Simulation summary

r2SCAN+rVV10 gives triclinic ordered AgCd0.5Zn1.5GaS4 (No. 1) an E_f of -0.77 eV/atom.
r2SCAN meta-GGA gives tetragonal Y2TiAlN (No. 123) an E_f of -1.00 eV/atom.
r2SCAN+rVV10 gives orthorhombic GeS (No. 63) an E_f of -0.21 eV/atom. Experimentally, GeS (Pnma) has a formation enthalpy of -69 kJ/mol (298 K).
r2SCAN meta-GGA gives a random alloy of Ba5Nb2Ta2O15 (P-3m1) an E_f of -3.26 eV/atom.